{"compound": "FeCo₇Ni₄", "space_group": "P-1", "method": "r2SCAN", "unit cell volume [Å³]": 130.8, "number of atoms in the cell": 12}
{"compound": "HfNb₂C₃", "space_group": "P-3m1", "method": "r2SCAN+rVV10", "cell volume V (6 atoms) [Å³]": 69.42}
{"compound": "TmVTeO₆", "space_group": "P-42₁m", "method": "r2SCAN+rVV10", "cell volume (18 atoms) [Å³]": 229.9}
{"compound": "RaPuF₆", "space_group": "R-3m", "method": "r2SCAN+U", "unit cell volume (hexagonal axes) [Å³]": 680.6, "number of formula units Z": 3}
{"compound": "Be3ZnSeTe3", "space_group": "Pm", "method": "PBEsol", "unit cell volume (Z = 1) [Å³]": 177.1, "volume per atom [Å³]": 22.13}
{"compound": "V₁₁S₂₁", "space_group": "R-3", "method": "r2SCAN", "unit cell volume (hexagonal axes) [Å³]": 3548, "number of formula units Z": 6, "volume per atom [Å³]": 18.48}
{"compound": "pyrite-type SiP2", "space_group": "Pa-3", "method": "SevenNet-0 (machine-learned potential)", "volume of the unit cell (12 atoms) [Å³]": 189.1, "volume per atom [Å³]": 15.76}
{"compound": "BiRhWO₆", "space_group": "P3", "method": "r2SCAN", "unit-cell volume (9 atoms) [Å³]": 117.5, "volume per atom [Å³]": 13.06}
{"compound": "LaIrGe", "space_group": "I41md", "method": "r2SCAN", "unit cell volume [Å³]": 272.6, "number of formula units Z": 4}
{"compound": "ZrTi₂", "space_group": "Cmcm", "method": "r2SCAN", "unit cell volume [Å³]": 233.2, "number of formula units Z": 4, "volume per atom [Å³]": 19.43}
{"compound": "Na2CoGeO4", "space_group": "Pmn21", "method": "PBEsol", "unit cell volume (Z = 2) [Å³]": 211.5}
{"compound": "BaGa₂Te₄", "space_group": "I-4", "method": "r2SCAN+rVV10", "unit cell volume [Å³]": 506.1, "number of formula units Z": 2}